Formula & Symmetry & Method & Remark & Result \\
\hline
Ba$_2$HfS$_4$ & I4/mmm & HSE06 + spin-orbit coupling & - & S$_a$ (undoped, 900 K) -811 μV K⁻¹; undoped c-axis Seebeck coefficient at 900 K 1187 μV K⁻¹ \\
LiP$_5$ & Pna2$_1$ & r²SCAN + spin-orbit coupling & - & intrinsic Seebeck coefficient along the b axis at 900 K 113 μV K⁻¹; undoped c-axis Seebeck coefficient at 900 K -583 μV K⁻¹ \\
ordered AgTe$_{0.5}$S$_{0.5}$ & Cmc2$_1$ & r²SCAN + spin-orbit coupling & The undoped crystal's own electrons and holes change the coefficient by 10 μV/K or more up to 10²⁰ per cm³ at 300 K, up to 10²⁰ at 600 K and up to 10²¹ at 900 K, and the second set's often at heavier doping and lower temperature too. Those values, of which some even have their sign reversed, hang on the overlap, and on giving electrons and holes the same relaxation time. r2SCAN can close a real gap. HSE06 gives these bands no gap & undoped c-axis Seebeck coefficient at 300 K -37 μV K⁻¹; undoped c-axis Seebeck coefficient at 600 K -67 μV K⁻¹; undoped c-axis Seebeck coefficient at 900 K -88 μV K⁻¹ \\
stannite copper magnesium tin sulfide & - & HSE06 + spin-orbit coupling & - & undoped Seebeck coefficient at 900 K -443 μV K⁻¹ \\
Ca$_2$GeMg$_2$Si & P4mm & r²SCAN + spin-orbit coupling & The undoped crystal's own electrons and holes change the coefficient by 10 μV/K or more up to 10¹⁸ per cm³ at 300 K, up to 10¹⁹ at 600 K and up to 10²⁰ at 900 K, and the second set's often at heavier doping and lower temperature too. Those values hang on the gap, and on giving electrons and holes the same relaxation time. r2SCAN usually makes a gap too narrow. HSE06 gives these bands a gap of 0.45 eV & undoped Seebeck coefficient at 300 K 29 μV K⁻¹; undoped Seebeck coefficient at 600 K 55 μV K⁻¹; undoped Seebeck coefficient at 900 K 47 μV K⁻¹ \\
As$_2$CaGa$_2$ & R$\bar{3}$m & r²SCAN + spin-orbit coupling & The undoped crystal's own electrons and holes change the coefficient by 10 μV/K or more up to 10¹⁹ per cm³ at 600 K and up to 10¹⁹ at 900 K, and the second set's often at heavier doping and lower temperature too. Those values hang on the gap, and on giving electrons and holes the same relaxation time. r2SCAN usually makes a gap too narrow. HSE06 gives these bands a gap of 0.38 eV & undoped Seebeck coefficient at 300 K 98 μV K⁻¹; undoped Seebeck coefficient at 600 K 23 μV K⁻¹; undoped Seebeck coefficient at 900 K -5 μV K⁻¹ \\
C$_4$OsSc$_3$ & C2/m & r²SCAN + spin-orbit coupling & The undoped crystal's own electrons and holes change the coefficient by 10 μV/K or more up to 10²¹ per cm³ at 300 K, up to 10²¹ at 600 K and up to 10²¹ at 900 K, and the second set's often at heavier doping and lower temperature too. Those values hang on the overlap, and on giving electrons and holes the same relaxation time. r2SCAN can close a real gap. HSE06 gives these bands no gap & intrinsic Seebeck coefficient along the least conductive principal axis at 300 K 30 μV K⁻¹; intrinsic Seebeck coefficient along the least conductive principal axis at 600 K 37 μV K⁻¹; intrinsic Seebeck coefficient along the least conductive principal axis at 900 K 37 μV K⁻¹ \\
AlGeSe & R$\bar{3}$m & r²SCAN + spin-orbit coupling & The undoped crystal's own electrons and holes change the coefficient by 10 μV/K or more up to 10¹⁸ per cm³ at 900 K, and the second set's often at heavier doping and lower temperature too. Those values hang on the gap, and on giving electrons and holes the same relaxation time. r2SCAN usually makes a gap too narrow. HSE06 gives these bands a gap of 1.27 eV & S$_a$ (undoped, 600 K) 249 μV K⁻¹; S$_a$ (undoped, 900 K) 119 μV K⁻¹; undoped c-axis Seebeck coefficient at 600 K -1099 μV K⁻¹; undoped c-axis Seebeck coefficient at 900 K -788 μV K⁻¹ \\
Cu$_2$O$_2$SeTeY$_2$ & P4mm & HSE06 + spin-orbit coupling & - & undoped c-axis Seebeck coefficient at 900 K -932 μV K⁻¹ \\
Ti2Ni2AlSb & I-42d & HSE06 + spin-orbit coupling & - & undoped Seebeck coefficient at 600 K -377 μV K⁻¹; undoped Seebeck coefficient at 900 K -299 μV K⁻¹ \\
Tl$_2$Se$_3$ (thallium(III) selenide) & C2/c & r²SCAN + spin-orbit coupling & The undoped crystal's own electrons and holes change the coefficient by 10 μV/K or more up to 10¹⁸ per cm³ at 600 K and up to 10¹⁹ at 900 K, and the second set's often at heavier doping and lower temperature too. Those values, of which some even have their sign reversed, hang on the gap, and on giving electrons and holes the same relaxation time. r2SCAN usually makes a gap too narrow. HSE06 gives these bands a gap of 0.97 eV & undoped Seebeck coefficient at 600 K -447 μV K⁻¹; undoped Seebeck coefficient at 900 K -345 μV K⁻¹ \\
CdSb2 & I4122 & HSE06 + spin-orbit coupling & - & undoped Seebeck coefficient at 300 K -172 μV K⁻¹; undoped Seebeck coefficient at 600 K -133 μV K⁻¹; undoped Seebeck coefficient at 900 K -121 μV K⁻¹ \\